{"formula": "SiAsSe", "sg": "P21/c", "xc": "r2SCAN+rVV10", "total magnetic moment [μB/formula unit]": 0.00}
{"formula": "ReNCl5", "sg": "P-1", "xc": "r2SCAN+rVV10", "M_tot [μB per formula unit]": 0.00}
{"formula": "tetragonal Co3CuPt4", "sg": "P4/mmm, tetragonal", "xc": "r2SCAN", "total spin moment [μB per formula unit]": 7.62}
{"formula": "monoclinic O6SbVY", "sg": "Cc, monoclinic", "xc": "r2SCAN+U", "magnetic moment [μB per formula unit]": 1.00}
{"formula": "cubic Mn3Ni4O12Y", "sg": "Im-3, cubic", "xc": "r2SCAN", "remark": "the magnetic order is undecided", "M_tot [μB per formula unit]": 8.0}
{"formula": "ThTc2Al3", "sg": "P6/mmm", "xc": "PBE", "total spin moment per formula unit [μB]": 0.00}
{"formula": "trigonal SbSn2Te2Tl", "sg": "P-3m1, trigonal", "xc": "r2SCAN", "net moment [μB/formula unit]": 0.00}
{"formula": "rhombohedral O4Ra3Zn", "sg": "R-3c, rhombohedral", "xc": "r2SCAN", "net magnetic moment [μB per formula unit]": 0.00}
{"formula": "SrCdZn2O4", "sg": "I-42m", "xc": "r2SCAN", "magnetic moment per formula unit [μB]": 0.00}
{"formula": "orthorhombic CoIrRuW", "sg": "Pmmm, orthorhombic", "xc": "r2SCAN", "magnetic moment [μB per formula unit]": 0.00}
{"formula": "hexagonal gallium ferrite (FeGaO3)", "sg": "P63/mmc, hexagonal", "xc": "PBEsol", "remark": "other calculations of this phase find no net moment", "net moment per formula unit [μB]": 4.97}
{"formula": "KFeF3", "sg": "I4/mcm", "xc": "PBEsol", "remark": "other calculations of this phase find no net moment", "M_tot [μB per formula unit]": 4.0}
{"formula": "rhombohedral Bi2FeGaO6", "sg": "R3, rhombohedral", "xc": "PBE+U", "remark": "other calculations of this phase find no net moment", "magnetic moment [μB per formula unit]": 5.0}
{"formula": "tetragonal CoNi4Pd4", "sg": "I4/mmm, tetragonal", "xc": "r2SCAN", "total spin moment [μB per formula unit]": 6.61}
{"formula": "BaCeI4", "sg": "C2/c", "xc": "r2SCAN+U", "magnetic moment [μB/formula unit]": 0.00}
{"formula": "cubic InPtTi6", "sg": "Fm-3m, cubic", "xc": "r2SCAN", "remark": "the magnetic order is undecided", "magnetic moment [μB per formula unit]": 0.00}
{"formula": "monoclinic H6O6P3Yb", "sg": "C2/m, monoclinic", "xc": "r2SCAN+rVV10", "M_tot [μB per formula unit]": 1.00}
{"formula": "orthorhombic CuNaS", "sg": "Pnma, orthorhombic", "xc": "HSE06", "total spin moment [μB/formula unit]": 0.00}
{"formula": "hexagonal GdNi3Sn2", "sg": "P6/mmm, hexagonal", "xc": "r2SCAN", "net magnetic moment [μB per formula unit]": 7.59}
{"formula": "rhombohedral F6MnV", "sg": "R-3, rhombohedral", "xc": "r2SCAN+rVV10", "remark": "other calculations of this phase find no net moment", "magnetic moment per formula unit [μB]": 6.0}
{"formula": "sulvanite-type Cu3NbTe4", "sg": "P-43m, cubic", "xc": "r2SCANh", "total magnetic moment [μB per formula unit]": 0.00}
{"formula": "orthorhombic Bi2Cs2Hf", "sg": "Ibam, orthorhombic", "xc": "r2SCAN+rVV10", "total magnetic moment per formula unit [μB]": 0.00}
{"formula": "orthorhombic NpO6SbTl", "sg": "Imma, orthorhombic", "xc": "r2SCAN", "net magnetic moment [μB per formula unit]": 0.00}
{"formula": "TiTaO4", "sg": "I-4m2", "xc": "PBEsol", "total magnetic moment [μB/formula unit]": 0.7}